| crystal | theory | electrons per atom (filled shells, O 2p) | band centre from the valence band top (filled shells, O 2p) [eV] | electrons per atom (filled shells, Cl 3p) | band centre from the valence band top (filled shells, Cl 3p) [eV] |
|---|---|---|---|---|---|
| bandylite (Cu[B(OH)4]Cl) | r2SCAN+U | 5.0 | -4.17 | 5.7 | -1.06 |